Computed values

crystal	space group	case	theory	result
AgMn4AsTe3	Pmm2	-	r²SCAN+rVV10	theoretical band gap 0.1 eV
Ge3SSeTe4	P3m1	-	HSE06	density of states within about 0.2 eV of the Fermi level 0.546 states/eV per atom
AuGaCr4S8	F-43m	-	r2SCAN	mean field temperature 242 K; Curie Weiss temperature 203 K; magnon bandwidth 59 meV; fastest magnon speed 2.5 km/s
Bi2CdTcO6	R3	-	r2SCAN	distance to the next valence band of its spin 0.14 eV
Sc3MgAl	Cmcm	-	r2SCAN	bulk modulus 64 GPa
Mn2Co2IrPtGa2	P-4m2	-	r²SCAN + spin-orbit coupling	magnetic anisotropy constant -0.94 MJ/m³; spin magnetisation 1.06 T
RhSbP	P21/c	O on P's site, in the growth that favours it most	r²SCAN with HSE06 band edges	formation energy with Fermi level in mid gap 2.61 eV
EuSeO3	Pnma	-	r2SCAN	formation energy -2.0 eV/atom